First-principles data

Task: estimate the vdW-DF3-opt2 result for orthorhombic RbHg2InSe4 (I222).
Answer: enthalpy of formation -0.53 eV per atom

Task: estimate the r2SCAN meta-GGA result for the (02-21) surface of BaGe7P12 (R-3) (ending in P over P).
Answer: work function Φ 4.94 eV

Task: estimate the r2SCAN meta-GGA result for monoclinic PrNdSb4 (C2/m).
Answer: hyperbolic bandwidth 0.55 eV, metric chroma (C*) 3, color coordinate L* 71, CIE a* 3, color coordinate b* 1 and minimum plasma energy over polarizations 1.05 eV

Q: What does r2SCAN+rVV10 give for triclinic LuMoO4 (P-1) (spin polarisation off)?
A: The average volume per atom is 12.3 Å³/atom.

Task: estimate the r2SCAN+D4 result for HfVI6 (P-31m).
Answer: magnetic moment per atom 0.00 Bohr magnetons per atom

Q: What does r2SCAN meta-GGA give for tetragonal WNi15Al4 (P4/mmm)?
A: The W 5d orbital occupancy per atom is 5.0, the occupied W 5d band center relative to the Fermi level is -4.19 eV, the Ni 3d orbital occupancy per atom is 8.9, the occupied Ni 3d band center relative to the Fermi level is -2.18 eV, the Al 3p orbital occupancy per atom is 2.4 and the occupied Al 3p band center relative to the Fermi level is -4.36 eV.

Task: estimate the r2SCAN+U result for monoclinic Be2FeF6 (C2/c).
Answer: hole effective mass along [001] 14 m₀

Task: estimate the r2SCAN+rVV10 result for monoclinic BaAsSe3 (P2_1/c).
Answer: K/G 2.39, longitudinal speed of sound 2.95 km/s, shear-wave speed cs 1.53 km/s, Debye sound velocity vD 1.71 km/s, θD 163 K and amorphous limit of the lattice thermal conductivity 0.35 W/(m K)

Q: What does r2SCAN+rVV10 give for monoclinic Tl3CeMn2Se6 (C2/m)?
A: The spontaneous magnetization is 0.34 T and the spin polarization at EF is 95 %.

Task: estimate the r2SCAN meta-GGA result for tetragonal Li4SBr2 (P4_122).
Answer: average volume per atom 21.8 Å³/atom

Task: estimate the r2SCAN meta-GGA result for a (201)-oriented FeSi-type ReSi surface.
Answer: work function Φ 4.78 eV

Task: estimate the a dielectric-dependent hybrid+SOC result for LaSc0.75In0.25O3/PbHfO3 on NdScO3(001) (remark: this method failed a lab check: barrier for electrons).
Answer: conduction-band offset (PbHfO3 minus LaSc0.75In0.25O3) -2.729 eV